RbIClF (Cm)
functional: r2SCAN+rVV10
unit cell volume (8 atoms): 251.7 Å³

Al<sub>3</sub>Be<sub>6</sub>MgCa<sub>2</sub>P<sub>9</sub> (P6<sub>3</sub>)
functional: r²SCAN
unit cell volume: 718.6 Å³
number of atoms in the cell: 42

In<sub>2</sub>WO<sub>7</sub> (Pna2<sub>1</sub>)
functional: r2SCAN+rVV10
unit cell volume: 447.6 Å³
number of formula units Z: 4

AuBiH<sub>2</sub>F<sub>2</sub> (R3m)
functional: SevenNet-0+D3(BJ) (machine-learned potential)
unit cell volume (hexagonal axes, 18 atoms): 298.3 Å³
volume per atom: 16.57 Å³